Computed values

We ran DFT-r2SCAN on Nb4N5 on SiGe(110) and found that its interface energy per unit area is 1.63 J m-2. We ran r2SCAN+rVV10 on SnTe5 in P2/m and found that its intensity reflection coefficient at 450 nm is 76 %, its intensity reflection coefficient at 550 nm is 76 %, its intensity reflection coefficient at 633 nm is 71 % and its intensity reflection coefficient at 650 nm is 70 %. We ran r2SCAN+rVV10 with HSE06 band edges on hexagonal NbN(10-11) on rhombohedral MoS2(0001) (remark: this method failed a lab check: a barrier's change between two metals on one substrate) and found that its n-type Schottky barrier height is 0.55 eV and its p-type Schottky barrier height is 0.86 eV. When TiSTe in P-3m1 is calculated with r2SCAN+rVV10, the lowest q = 0 optical phonon frequency ν_opt (minus sign if imaginary) is 32.57 cm-1. We ran r2SCAN+rVV10 on tetragonal Ta2B(001) with a fcc Pt(100) overlayer, lattice match 2 and found that its interfacial work of separation is 6.39 J m-2, its minimum interfacial distance is 2.61 Å and its ΔΦ (Pt relative to Ta2B) is 0.822 eV. When La4Mg3Ga in R-3m (under 3 GPa) is calculated with r2SCAN+SOC, the computed energy band gap is 0.00 eV. When CaY2Ag2Al7 in R-3m is calculated with DFT-r2SCAN, the imaginary dielectric function ε_2 (interband only) at 0.5 eV is 41, the imaginary dielectric function ε_2 (interband only) at 0.75 eV is 31, the imaginary dielectric function ε_2 (interband only) at 1 eV is 26, the imaginary dielectric function ε_2 (interband only) at 1.25 eV is 26, the imaginary dielectric function ε_2 (interband only) at 1.5 eV is 27 and the imaginary dielectric function ε_2 (interband only) at 2 eV is 27. We ran DFT-r2SCAN on NiRh4Zn in C2/m and found that its Zn quadrupolar coupling constant C_Q (absolute value) is 4.18 MHz and its highest pure quadrupole resonance frequency of zinc is 1.12 MHz. When Ni5AuAl4 in P4/mmm is calculated with DFT-r2SCAN, the 3d-projected local density of states at the Fermi level per eV per nickel atom is 0.53, the 5d-projected local density of states at the Fermi level per eV per gold atom is 0.11 and the 3p-projected local density of states at the Fermi level per eV per aluminum atom is 0.26. We ran DFT-r2SCAN on VGaAl2 in I-4m2 and found that its absorption cross section per particle volume (C_abs/V) for a small sphere immersed in water, 400 to 700 nm is 7.6 μm²/μm³ and its absorption cross section per particle volume (C_abs/V) for a small sphere immersed in water, 700 to 1350 nm is 2.1 μm²/μm³. We ran r2SCAN+rVV10 with HSE06 band edges on cubic TiIr3(110) on orthorhombic Au2O3(010) (remark: this method failed a lab check: a barrier's change between two metals on one substrate) and found that its n-type Schottky barrier height is 1.31 eV and its p-type Schottky barrier height is 1.19 eV. We ran r2SCAN+U on CaCoF4 in I41/a and found that its hydrostatic pressure coefficient of the energy gap is 24.0 meV/GPa, its computed band gap volume deformation potential is -1.64 eV, its computed logarithmic volume derivative of the minimum direct bandgap is -1.63 eV, its logarithmic volume derivative of the magnetic moment is 0.08 and its modulus of hydrostatic compression is 68.5 GPa. When C14H16N2O6Zn in P21/c is calculated with r2SCAN+rVV10, the elastic constant C46 is -1.3 GPa. When Cu6CdO8 in Fm-3m is calculated with DFT-r2SCAN, the formation energy is -0.75 eV/atom. We ran DFT-r2SCAN on Ca2Cu5Zn12 in R-3m and found that its V_zz at the Ca nucleus is 0.11 ×10²¹ V/m², its Ca quadrupolar asymmetry parameter η_Q is 0.00, its Ca quadrupolar coupling constant C_Q (absolute value) is 0.113 MHz and its highest pure quadrupole resonance frequency of calcium is 0.024 MHz. We ran DFT-HSE06 on KNb3O8 in Pmmn and found that its computed minimum direct energy gap is 4.34 eV and its computed E_g^SOC is 4.11 eV. In the lab, KNb3O8 (Cmcm) shows an optical gap of 3.06 eV (solid-state synthesis, photocatalyst powder).